InCuTeS (Cc) was studied in r²SCAN with spin–orbit coupling (remark: The undoped crystal's own electrons and holes change the coefficient by 10 μV/K or more up to 10¹⁸ per cm³ at 600 K and up to 10¹⁹ at 900 K, and the second set's often at heavier doping and lower temperature too. Those values, of which some even have their sign reversed, hang on the gap, and on giving electrons and holes the same relaxation time. r2SCAN usually makes a gap too narrow. HSE06 gives these bands a gap of 1.00 eV), where its Seebeck coefficient at zero doping and T = 300 K equals -560 μV/K, its Seebeck coefficient at zero doping and T = 600 K equals -274 μV/K and its Seebeck coefficient at zero doping and T = 900 K equals -180 μV/K.

Within r2SCAN, VPd2Au (Cmcm) is found to have a net magnetization of 0.00 μ_B/atom.

PdGeSe (Pca2₁) was studied in r2SCAN, where its minimum germanium–selenium bond distance d_min equals 2.46 Å and its minimum palladium–germanium bond distance d_min equals 2.48 Å.

Vanadium incorporated on the Ta sublattice in TaTi₂ZrN₄ (P2/m) (on 1 of 4 sublattice sites) was studied in r2SCAN, where its substitution energy E_sub equals -0.48 eV.

Within r2SCAN, Sr7Al6ZrO18 (R-3) is found to have a ρ of 4.86 g/cm^3, a decomposition energy (negative if stable) of 45 meV atom⁻¹ and a crystal binding energy relative to isolated atoms of 6.11 eV per atom.

Rh2SbTe (P-6m2) was studied in r2SCAN, where its N(EF) with SOC equals 0.51 per eV per atom.

Within r²SCAN+U+rVV10, W₂Rb₃Cl₉ (P6₃/mmc) is found to have a centroid of the Rb-projected phonon DOS of 61 cm⁻¹, a centroid of the W-projected phonon DOS of 127 cm⁻¹ and a centroid of the Cl-projected phonon DOS of 176 cm⁻¹.

Within r2SCAN, PdSO₄ (P4₂/m) is found to have a convex hull distance ΔE_hull of 0.0 meV atom⁻¹, a crystal binding energy relative to isolated atoms of 4.14 eV per atom and a ρ of 4.09 g/cm^3.

Ge₅F₁₂ (P2₁/c) was studied in HSE06, where its computed energy band gap equals 5.80 eV.

Within r2SCAN, a dilute P impurity in AlAg₂Sc (Fm3̄m) (remark: it replaces Ag) is found to have a ΔH_sol at saturation of 1.77 eV and a ΔV of -0.5 Å³ per solute atom.

Hole-type charge carriers in SnAg₄P₁₀ (R3m) was studied in r²SCAN with spin–orbit coupling (remark: The undoped crystal's own electrons and holes change the coefficient by 10 μV/K or more up to 10²⁰ per cm³ at 300 K, up to 10²⁰ at 600 K and up to 10²⁰ at 900 K, and the second set's often at heavier doping and lower temperature too. Those values, of which some even have their sign reversed, hang on the overlap, and on giving electrons and holes the same relaxation time. r2SCAN can close a real gap. HSE06 gives these bands no gap), where its maximum PF/τ at 300 K equals 2.0 ×10¹⁰ W/(m K² s), its maximum PF/τ at 600 K equals 8.3 ×10¹⁰ W/(m K² s) and its maximum PF/τ at 900 K equals 16 ×10¹⁰ W/(m K² s).

MnTlCl₃ (Pnma) was studied in r²SCAN+U+rVV10, where its RMS atomic displacement (Cl, a axis, 298 K) equals 0.140 Å, its root-mean-square displacement of chlorine atoms along b at 298 K equals 0.127 Å and its rms vibrational amplitude of chlorine in the c direction at 298 K equals 0.134 Å.

Within r2SCAN, Rh₆HoGe₄ (P6̄m2) (remark: metallic, and in good metals electrons carry most of the heat) is found to have a Pugh's ratio B/G of 2.42, a vl of 5.40 km/s, a sound velocity vT (shear mode) of 2.79 km/s, a Debye-averaged speed of sound of 3.12 km/s, a Debye temperature TD of 374 K and a glass limit of κ_lat of 0.99 W/(m K).

Within PBEsol, AlZn₂CuZr₂ (C2/m) is found to have a mean energy for a set of vacant lattice sites of 1.88 eV.

Within r2SCAN, ScZrAu2 (P4/mmm) is found to have a formation enthalpy of -0.69 eV per atom.

Within r²SCAN+rVV10 with HSE06 band edges, a Ge-on-Ga antisite (GeGa) in Ga₂GeTe (I4̄2d) (at the chemical potential limit most favorable to the defect) is found to have a formation energy E_f of the defect with charge +1 for a Fermi level at the top of the valence band of 0.47 eV and a formation energy E_f of the defect with charge -1 for a Fermi level at the top of the valence band of 2.35 eV.

PdNiSrSi₂ (I4̄m2) was studied in r2SCAN, where its DOS(EF) equals 0.57 per eV per atom.

Within r2SCAN, the (101) facet of ThCr2Si2-type Co₂PuSi₂ (a half layer of Pu termination above Co) is found to have a displacement of surface plutonium atoms away from the middle of the slab of -0.10 Å.

Within r2SCAN, Cr4AlC2P (P-6m2) is found to have a largest on-site spin moment (sphere-integrated) of 1.65 μB and an E(best non-AM order) − E(best AM order) of -153 meV per magnetic atom.

SiGeO4 (I-4) (1 + 1 superlattice) was studied in HSE06+BSE, where its binding energy Eb of the lowest-energy direct exciton equals 1.425 eV, its lowest bright exciton energy equals 5.954 eV and its 589 nm refractive index with excitonic contributions included equals 1.621.

Within r²SCAN with spin–orbit coupling, Sc₂SrBa₂O₆ (I4/mmm) is found to have a spin splitting of the valence band of 0.00 meV, a valence-band spin-splitting constant of 0.00 eV Å, a SOC-induced conduction-band spin splitting of 0.00 meV and a linear spin-splitting coefficient of the conduction band of 0.00 eV Å.

Within r2SCAN, Ga₂Rh₄VMg (P4/mmm) is found to have a computed energy band gap of 0.00 eV.

Al₃GaYN₅ (Imm2) (+1.5% biaxial strain parallel to (100), zero out-of-plane strain) was studied in PBEsol, where its lowest optical-branch frequency at the BZ center (negative for an imaginary mode) equals 87.65 cm⁻¹, its one-third of the trace of the high-frequency dielectric tensor equals 5.761 and its mean long-wavelength refractive index equals 2.400.

Within HSE06, Ti₂Lu₂O₇ (C2/m) (uniaxial strain ε = -3% along [001]) is found to have a computed energy band gap of 5.67 eV.

Within r²SCAN+rVV10, AgN₂O₆ (P2₁/c) is found to have an average phonon frequency of 540 cm⁻¹, a Debye temperature θD from the average phonon frequency of 1036 K, a maximum phonon gap of 392 cm⁻¹, a zero-point energy of 100.4 meV atom⁻¹ and a heat capacity per unit mass at constant volume and 298 K of 0.606 J g⁻¹ K⁻¹.

ZnCaO₂ (Pnma) was studied in r2SCAN, where its electron polaron coupling constant α equals 1.89, its electron polaron binding energy Ep equals 111 meV, its m*_pol (electron) equals 0.52 mₑ, its Frohlich coupling strength for holes equals 4.19, its stabilisation energy of the hole polaron equals 259 meV and its mean longitudinal optical phonon energy equals 57 meV.

Within r²SCAN+U, Cr₂CoBaO₈ (C2/m) is found to have a cell volume per atom of 15.4 Å³/atom.

Within r²SCAN+U+rVV10, CrAuF₇ (P1̄) (remark: the magnetic order is undecided) is found to have a maximum atomic magnetic moment μ_max of 1.55 μB, a Js of 0.20 T and an energy advantage of parallel spin alignment over the best alternative arrangement of 0.0 meV per magnetic atom.

MgN2I2 (C2/m) was studied in r²SCAN+rVV10, where its smallest nitrogen–nitrogen separation d_min equals 1.09 Å and its minimum magnesium–iodine bond distance d_min equals 2.92 Å.

Within r2SCAN, ScCuB4 (Pbam) is found to have a ρλ product along the least favorable axis of 33.7 ×10⁻¹⁶ Ω m².

Within PBEsol, GaScYN₃ (Imm2) is found to have a cell volume per atom of 11.8 Å³/atom.

Within r2SCAN, CuPtTi₂ (I4/mmm) is found to have a ρλ product along the least favorable axis of 9.09 ×10⁻¹⁶ Ω m².